Formula	Symmetry	Theory	Specific heat cv at 298 K [J/g·K]
VTlO₃	Pbcm, #57	DFT-r2SCAN	0.320
Cu₂SrO₂	I4₁/amd, #141	DFT-r2SCAN	0.431
Mg2SiSe4	Pnma	DFT-r2SCAN	0.407
Cr₅AlS₈	F-43m, #216	DFT-r2SCAN	0.561
Ca₄TbO₁₀B₃	Cm, #8	DFT-r2SCAN	0.603
MoTaBa₂N₅	Cmc2₁, #36	DFT-r2SCAN	0.280
LiRbCl₂	Cmcm, #63	r2SCAN+rVV10	0.567
AgSiF₆	P-1, #2	DFT-r2SCAN	0.612
AgSH	Aem2, #39	r2SCAN+rVV10	0.402
Al2SbP	P-4m2	r2SCAN+rVV10	0.420
CoSnB₂O₆	R-3, #148	r2SCAN+U	0.524
Co₃ZnF₈	C222, #21	r2SCAN+U	0.652
β-Nb₂CuO₆	-	DFT-r2SCAN	0.490
InCu₂O₄	I4₁/a, #88	DFT-r2SCAN	0.440
Na₂MoO₆Se	P2₁3, #198	DFT-r2SCAN	0.604
Re₃Ba₅O₁₅Cl	P6₃cm, #185	DFT-r2SCAN	0.309
Pr₄O₄Se₃	Amm2, #38	DFT-r2SCAN	0.280